{"formula": "In2Ga3N2As3", "sg": "Imm2, No. 44", "xc": "r2SCAN", "lowest q = 0 optical phonon frequency ν_opt (minus sign if imaginary) [cm⁻¹]": 48.92}
{"formula": "TaIrCo", "sg": "P63/mmc, No. 194", "xc": "PBEsol", "lowest q = 0 optical phonon frequency ν_opt (minus sign if imaginary) [cm⁻¹]": 113.5}